Calculated properties

Within HSE06, on the structure from r²SCANh, of the electrons alone, at long wavelengths, GaLuRbCsO4 (I-4) is found to have a refractive index in HSE06 of 1.722 and a birefringence in HSE06 of 0.024.